First-principles data

formula  theory  shortest distance across the interface [angstrom]  interfacial dipole shift [eV]
Pnma Ni3B(010) on F-43m BeTe(110)  r²SCAN+rVV10  2.09  0.41